DFT results

We ran r2SCAN+rVV10 with HSE06 band edges on substitutional Se on the As site (SeAs) in Ba₃Al₃As₅ (No. 167) (at (0.63, 0, 0.25), Wyckoff 18e, for the growth condition that minimizes the defect's E_f) and found that its formation energy with Fermi level at valence band top (charge +1) is -0.26 eV, its formation energy with Fermi level at valence band top (charge 0) is 1.59 eV and its formation energy with Fermi level at valence band top (charge -1) is 3.45 eV. When substitutional Sb on the Ge site (SbGe) in Cu₂CdGeTe₃S (No. 8) (at the chemical potential limit most favorable to the defect) is calculated with r2SCAN+rVV10 with HSE06 band edges, the formation energy with Fermi level at valence band top (charge +1) is 0.60 eV, the formation energy with Fermi level at valence band top (charge 0) is 1.15 eV and the formation energy with Fermi level at valence band top (charge -1) is 1.95 eV. When substitutional Ba on the Au site (BaAu) in Au₃NbTe₄ (No. 215) (at the chemical potential limit most favorable to the defect) is calculated with r2SCAN+rVV10 with HSE06 band edges (remark: further charges may be stable), the formation energy with Fermi level at valence band top (charge +1) is 1.77 eV and the formation energy with Fermi level at valence band top (charge 0) is 2.73 eV. When As on Te's site in BaTe2 (I4/mcm) (in the growth that favours it most) is calculated with r2SCAN+rVV10 with HSE06 band edges, the formation energy with Fermi level at valence band top (charge +1) is 1.60 eV, the formation energy with Fermi level at valence band top (charge 0) is 1.33 eV and the formation energy with Fermi level at valence band top (charge -1) is 1.64 eV. When a Ba antisite on the Ag site (BaAg) in BaAgSb (No. 194) (at the chemical potential limit most favorable to the defect) is calculated with r2SCAN+rVV10 with HSE06 band edges, the formation energy with Fermi level at valence band top (charge +1) is 1.81 eV. When a F monovacancy (VF) in rhombohedral SmOF (at the chemical potential limit most favorable to the defect) is calculated with r2SCAN with HSE06 band edges (remark: further charges may be stable), the formation energy with Fermi level at valence band top (charge +1) is -4.26 eV and the formation energy with Fermi level at valence band top (charge -1) is 5.91 eV. We ran r2SCAN with HSE06 band edges on a Sc monovacancy (VSc) in BiScO₄ (No. 65) (equilibrated with the crystal's decomposition phases) and found that its formation energy with Fermi level at valence band top (charge +3) is 2.26 eV, its formation energy with Fermi level at valence band top (charge +2) is 3.05 eV, its formation energy with Fermi level at valence band top (charge +1) is 3.95 eV, its formation energy with Fermi level at valence band top (charge -1) is 6.91 eV, its formation energy with Fermi level at valence band top (charge -2) is 8.98 eV and its formation energy with Fermi level at valence band top (charge -3) is 9.71 eV. When Cl on O's site in Li2Mg2(SO4)3 (Pbcn) (site 8d at 0.06 0.45 0.64, in the growth that favours it most) is calculated with r2SCAN with HSE06 band edges, the formation energy with Fermi level at valence band top (charge +1) is -0.79 eV, the formation energy with Fermi level at valence band top (charge 0) is 2.02 eV and the formation energy with Fermi level at valence band top (charge -1) is 5.96 eV. When substitutional O on the S site (OS) in RuPS (No. 14) (at the chemical potential limit most favorable to the defect) is calculated with r2SCAN with HSE06 band edges (remark: further charges may be stable), the formation energy with Fermi level at valence band top (charge 0) is 1.84 eV, the formation energy with Fermi level at valence band top (charge -1) is 2.76 eV and the formation energy with Fermi level at valence band top (charge -2) is 3.99 eV. When a Te antisite on the S site (TeS) in Zn₃TeS₂ (No. 9) (4a site (0.4, 0.26, 0.64), most favorable growth conditions for the defect) is calculated with r2SCAN with HSE06 band edges, the formation energy with Fermi level at valence band top (charge +2) is 0.63 eV, the formation energy with Fermi level at valence band top (charge +1) is 0.21 eV and the formation energy with Fermi level at valence band top (charge 0) is 0.10 eV. We ran r2SCAN with HSE06 band edges on substitutional Tb on the Sr site (TbSr) in SrGa₂O₄ (No. 14) (at (0.2, 0.15, 0.2), Wyckoff 4e, for the growth condition that minimizes the defect's E_f) (remark: further charges may be stable) and found that its formation energy with Fermi level at valence band top (charge +1) is -2.71 eV. We ran r2SCAN with HSE06 band edges on C on P's site in HgP2 (Pna21) (site 4a at 0.01 0.73 0.15, in the growth that favours it most) and found that its formation energy with Fermi level at valence band top (charge +1) is 2.68 eV and its formation energy with Fermi level at valence band top (charge -1) is 3.15 eV. When substitutional Se on the I site (SeI) in RhTe₆I₃ (No. 167) (equilibrated with the crystal's decomposition phases) is calculated with r2SCAN+rVV10 with HSE06 band edges (remark: further charges may be stable), the formation energy with Fermi level at valence band top (charge 0) is 0.68 eV and the formation energy with Fermi level at valence band top (charge -1) is 1.07 eV. We ran r2SCAN+rVV10 with HSE06 band edges on substitutional Li on the Sr site (LiSr) in ordered Sr₀.₅Ca₀.₅Se (No. 129) (at the chemical potential limit most favorable to the defect) (remark: further charges may be stable) and found that its formation energy with Fermi level at valence band top (charge +1) is 1.83 eV, its formation energy with Fermi level at valence band top (charge 0) is 1.18 eV and its formation energy with Fermi level at valence band top (charge -1) is 1.62 eV. We ran r2SCAN with HSE06 band edges on the W interstitial (Wᵢ) in GaN (at the chemical potential limit most favorable to the defect) (remark: further charges may be stable) and found that its formation energy with Fermi level at valence band top (charge +3) is 4.09 eV, its formation energy with Fermi level at valence band top (charge +2) is 5.58 eV and its formation energy with Fermi level at valence band top (charge +1) is 8.10 eV. We ran r2SCAN+rVV10 with HSE06 band edges on a native Mg interstitial (Mgᵢ) in Mg₃TeSe₂ (No. 9) (at the chemical potential limit most favorable to the defect) (remark: further charges may be stable) and found that its formation energy with Fermi level at valence band top (charge +2) is -2.80 eV, its formation energy with Fermi level at valence band top (charge +1) is -0.10 eV and its formation energy with Fermi level at valence band top (charge 0) is 3.01 eV. We ran r2SCAN+rVV10 with HSE06 band edges on a Zn antisite on the Te site (ZnTe) in ZnTe (at the chemical potential limit most favorable to the defect) and found that its formation energy with Fermi level at valence band top (charge +2) is 1.25 eV, its formation energy with Fermi level at valence band top (charge +1) is 1.88 eV, its formation energy with Fermi level at valence band top (charge 0) is 2.96 eV, its formation energy with Fermi level at valence band top (charge -1) is 4.05 eV, its formation energy with Fermi level at valence band top (charge -2) is 5.93 eV and its formation energy with Fermi level at valence band top (charge -3) is 8.70 eV. When Yb on Ca's site in Ca2Sn (Pnma) (site 4c at 0.16 0.25 0.57, in the growth that favours it most) is calculated with r2SCAN with HSE06 band edges, the formation energy with Fermi level at valence band top (charge +1) is -0.32 eV and the formation energy with Fermi level at valence band top (charge 0) is 0.05 eV. We ran r2SCAN with HSE06 band edges on interstitial H in Mg4ZnO5 (C2/m) (in the growth that favours it most) and found that its formation energy with Fermi level at valence band top (charge 0) is 4.20 eV and its formation energy with Fermi level at valence band top (charge -1) is 8.00 eV. We ran r2SCAN with HSE06 band edges on a native O interstitial (Oᵢ) in orthorhombic LaScO₃ (at the chemical potential limit most favorable to the defect) and found that its formation energy with Fermi level at valence band top (charge +2) is 2.19 eV, its formation energy with Fermi level at valence band top (charge +1) is 1.58 eV, its formation energy with Fermi level at valence band top (charge 0) is 2.37 eV, its formation energy with Fermi level at valence band top (charge -1) is 5.07 eV and its formation energy with Fermi level at valence band top (charge -2) is 7.25 eV. When substitutional Ni on the Sc site (NiSc) in AgScSe₂ (No. 164) (at the chemical potential limit most favorable to the defect) is calculated with r2SCAN with HSE06 band edges, the formation energy with Fermi level at valence band top (charge -1) is 1.22 eV, the formation energy with Fermi level at valence band top (charge -2) is 2.75 eV and the formation energy with Fermi level at valence band top (charge -3) is 4.09 eV. We ran r2SCAN with HSE06 band edges on a native Ru interstitial (Ruᵢ) in Ru₃Al₂Si₃ (No. 2) (at the chemical potential limit most favorable to the defect) and found that its formation energy with Fermi level at valence band top (charge +2) is 2.65 eV, its formation energy with Fermi level at valence band top (charge +1) is 2.59 eV, its formation energy with Fermi level at valence band top (charge 0) is 2.73 eV, its formation energy with Fermi level at valence band top (charge -1) is 3.08 eV, its formation energy with Fermi level at valence band top (charge -3) is 4.51 eV and its formation energy with Fermi level at valence band top (charge -4) is 5.27 eV. We ran r2SCAN with HSE06 band edges on interstitial H in IrV3O9 (C2/c) (in the growth that favours it most) and found that its formation energy with Fermi level at valence band top (charge +1) is -0.23 eV and its formation energy with Fermi level at valence band top (charge 0) is 0.59 eV. We ran r2SCAN with HSE06 band edges on substitutional Zr on the Sc site (ZrSc) in BaAgScS₃ (No. 62) (at the chemical potential limit most favorable to the defect) (remark: further charges may be stable) and found that its formation energy with Fermi level at valence band top (charge +1) is -0.53 eV, its formation energy with Fermi level at valence band top (charge 0) is 0.93 eV and its formation energy with Fermi level at valence band top (charge -1) is 3.32 eV.